Calculated properties

Compound & Space group & Method & Result \\
\hline
HfNbN2 & C2/m & PET-MAD-S 1.6 (machine-learned potential) & unit cell volume 177.3 Å³; number of formula units Z 4; volume per atom 11.08 Å³ \\
NbW$_3$S$_8$ & No. 6 & rev-vdW-DF2 & unit cell volume 221.2 Å³; number of formula units Z 1; volume per atom 18.43 Å³ \\
Zr$_4$Ru$_2$NiGa & No. 166 & DFT (PBEsol) & unit cell volume (hexagonal axes) 409.9 Å³; number of formula units Z 3 \\
Heusler MnRh2Sn & Fm-3m & r2SCAN+rVV10 & unit cell volume 241.9 Å³; number of formula units Z 4 \\
SrSnCuSe$_3$ & No. 11 & DFT (PBEsol) & unit cell volume (Z = 2) 296.9 Å³; volume per atom 24.74 Å³ \\
Tl$_2$Se & No. 164 & vdW-DF-cx & unit cell volume 93.66 Å³; number of atoms in the cell 3 \\
KScTe$_2$ & No. 166 & HSE06 hybrid DFT & unit cell volume (hexagonal axes, 12 atoms) 390.2 Å³; volume per atom 32.52 Å³ \\
TiV$_2$CN$_2$ & No. 156 & AM05 & unit cell volume (6 atoms) 53.64 Å³ \\
Na$_3$WO$_4$Cl & No. 129 & BEEF-vdW & unit cell volume (18 atoms) 314.8 Å³; volume per atom 17.49 Å³ \\
MgSiN$_2$ & No. 8 & r2SCAN meta-GGA & unit cell volume 169.7 Å³; number of atoms in the cell 16 \\
chalcopyrite CuAlTe$_2$ & - & DFT (PBEsol) & unit cell volume 430.9 Å³; number of formula units Z 4; volume per atom 26.93 Å³ \\
Cu3Sn2O5 & P1 & HSE06+D3 & unit cell volume 264.6 Å³; number of formula units Z 2; volume per atom 13.23 Å³ \\
Hg$_2$GeTe$_4$ & No. 82 & r2SCAN+D4 & unit cell volume 460.9 Å³; number of atoms in the cell 14 \\
δ′-Ti$_2$N & No. 141 & r2SCAN meta-GGA & unit cell volume (12 atoms) 151.0 Å³; volume per atom 12.58 Å³ \\
Hf2ZrTe3S2Se & Cm & r2SCAN+D3(BJ)-ATM & unit cell volume 507.7 Å³; number of atoms in the cell 18; volume per atom 28.21 Å³ \\
CoSb$_2$O$_6$ & No. 136 & SevenNet-l3i5 (machine-learned potential) & unit cell volume (Z = 2) 210.6 Å³ \\